{"formula": "Ti₂MoNi", "sg": "Cmmm", "xc": "MACE-MPA-0 (machine-learned potential)", "cell volume V (Z = 2) [Å³]": 118.7}
{"formula": "VCrCSi", "sg": "R3m", "xc": "PET-OMat-S (machine-learned potential)", "unit-cell volume (hexagonal axes, 12 atoms) [Å³]": 133.7, "volume per atom [Å³]": 11.14}